## orthorhombic YFe2AlC [Cmcm, orthorhombic]
r2SCAN results
energy above the ground-state hull: 97 meV atom⁻¹
cohesive energy: 5.18 eV/atom
Fermi-level density of states: 0.34 per eV per atom
γ_band: 4.05 mJ/(mol K²)
crystallographic density D_x: 5.54 g/cc

## monoclinic CsC4O3SF9 [P21, monoclinic]
r2SCAN+rVV10 results
isochoric heat capacity C_V at T = 50 K: 90 J/(mol K)
isochoric heat capacity C_V at T = 100 K: 146 J/(mol K)
isochoric heat capacity C_V at T = 200 K: 225 J/(mol K)
isochoric heat capacity C_V at T = 298 K: 279 J/(mol K)
isochoric heat capacity C_V at T = 600 K: 374 J/(mol K)
isochoric heat capacity C_V at T = 1000 K: 416 J/(mol K)

## Hf3Zn2Ga4 [C2/m]
r2SCAN results
energy above the ground-state hull: 48 meV atom⁻¹
cohesive energy: 4.15 eV/atom
Fermi-level density of states: 0.20 per eV per atom
γ_band: 4.32 mJ/(mol K²)
crystallographic density D_x: 10.45 g/cc
formation energy with SOC: -0.438 eV/atom

## trigonal YCuTeS [P3m1, trigonal], element: Cu
a learned potential, harmonic, at constant volume, without any electrons' part, on a structure that the potential relaxed and DFT didn't results
MLIP harmonic C_V(298 K): 94.4 J/(mol K)